First-principles data

compound; space group; case; functional; remark; result; observed
Y4Ir3Ga; Pmm2; -; r2SCAN meta-GGA; -; "hull distance 68 meV per atom; E_coh 5.91 eV atom⁻¹; D(E_F) 0.59 per eV per atom; band-structure Sommerfeld coefficient γ_band 11.20 mJ/(mol K²); calculated density 9.45 g/cm³; formation energy E_f calculated with spin–orbit coupling (SOC) -0.806 eV atom⁻¹"; -
trigonal Ga2Ir2MgY; P-3m1; -; r2SCAN meta-GGA; -; "hull distance 18 meV per atom; E_coh 5.02 eV atom⁻¹; D(E_F) 0.21 per eV per atom; band-structure Sommerfeld coefficient γ_band 3.00 mJ/(mol K²); calculated density 10.02 g/cm³; formation energy E_f calculated with spin–orbit coupling (SOC) -0.713 eV atom⁻¹"; -
rock-salt PPr; -; -; r2SCAN+rVV10; -; "hull distance 0.0 meV per atom; D(E_F) 0.08 per eV per atom; band-structure Sommerfeld coefficient γ_band 0.40 mJ/(mol K²); calculated density 5.44 g/cm³"; density 5.72 g/cm³
rhombohedral CuInPd2Sc4; R-3m; -; r2SCAN meta-GGA; -; "hull distance 38 meV per atom; E_coh 4.46 eV atom⁻¹; D(E_F) 0.60 per eV per atom; band-structure Sommerfeld coefficient γ_band 11.28 mJ/(mol K²); calculated density 6.32 g/cm³"; -
tetragonal CaNiP2Rh; I4/mmm; -; r2SCAN meta-GGA; -; "hull distance 49 meV per atom; E_coh 4.75 eV atom⁻¹; D(E_F) 0.25 per eV per atom; band-structure Sommerfeld coefficient γ_band 2.95 mJ/(mol K²); calculated density 5.82 g/cm³"; -
ZrCoPt2; -; (100) film, about 8 Å thick ({110} on the underlying tetragonal axes), with Ir for the outermost Co; PBEsol+DMFT; -; linear specific heat coefficient γ 15.192 mJ/(mol K²); -
tetragonal Hf3InMn2; P4/mmm; -; r2SCAN meta-GGA; -; "hull distance 107 meV per atom; E_coh 4.76 eV atom⁻¹; D(E_F) 0.32 per eV per atom; band-structure Sommerfeld coefficient γ_band 4.62 mJ/(mol K²); calculated density 11.92 g/cm³; formation energy E_f calculated with spin–orbit coupling (SOC) -0.107 eV atom⁻¹"; -
amorphous Si75Al25 oxide; -; -; r2SCAN+rVV10; a learned potential made the glass; "vibrational entropy at 300 K 1.72 k_B per atom; ZPE 102 meV per atom"; -
tetragonal InMoO6Sb; P42nm; -; r2SCAN meta-GGA; -; "constant-volume heat capacity at 50 K 19.8 J/(mol K); constant-volume heat capacity at 100 K 63.9 J/(mol K); constant-volume heat capacity at 200 K 131.4 J/(mol K); constant-volume heat capacity at 298 K 169.2 J/(mol K); constant-volume heat capacity at 600 K 207.0 J/(mol K); constant-volume heat capacity at 1000 K 217.8 J/(mol K)"; -
hexagonal Co2Mo; P63/mmc; (10-10) surface plane, 4.0 Å thin film; PBEsol+DMFT; -; linear specific heat coefficient γ 24.582 mJ/(mol K²); -
tetragonal Ga3Hf2; P4/m; -; r2SCAN meta-GGA; -; "hull distance 67 meV per atom; E_coh 4.74 eV atom⁻¹; D(E_F) 0.45 per eV per atom; band-structure Sommerfeld coefficient γ_band 5.35 mJ/(mol K²); calculated density 10.63 g/cm³; formation energy E_f calculated with spin–orbit coupling (SOC) -0.492 eV atom⁻¹"; -
orthorhombic NiPt2Zn; Pmmm; -; r2SCAN meta-GGA; -; "hull distance 22 meV per atom; E_coh 4.73 eV atom⁻¹; D(E_F) 0.41 per eV per atom; band-structure Sommerfeld coefficient γ_band 3.88 mJ/(mol K²); calculated density 15.6 g/cm³; formation energy E_f calculated with spin–orbit coupling (SOC) -0.340 eV atom⁻¹"; -
monoclinic La4O30Si4Ti9; C2/m; -; r2SCAN+U; -; "hull distance 0.0 meV per atom; D(E_F) 0.04 per eV per atom; band-structure Sommerfeld coefficient γ_band 4.2 mJ/(mol K²); calculated density 4.72 g/cm³"; -
cubic InNbRu2; Fm-3m; -; r2SCAN meta-GGA; -; "hull distance 0.0 meV per atom; E_coh 5.72 eV atom⁻¹; D(E_F) 0.04 per eV per atom; band-structure Sommerfeld coefficient γ_band 0.40 mJ/(mol K²); calculated density 10.68 g/cm³"; -
ScRuIn; P-62m; (10-10) surface, 4.4 Å film; PBEsol+DMFT; -; linear specific heat coefficient γ 4.872 mJ/(mol K²); -
Li4P2O7; P-1; -; r2SCAN meta-GGA; -; "constant-volume heat capacity at 50 K 22 J/(mol K); constant-volume heat capacity at 100 K 68 J/(mol K); constant-volume heat capacity at 200 K 153 J/(mol K); constant-volume heat capacity at 298 K 208 J/(mol K); constant-volume heat capacity at 600 K 280 J/(mol K); constant-volume heat capacity at 1000 K 306 J/(mol K)"; -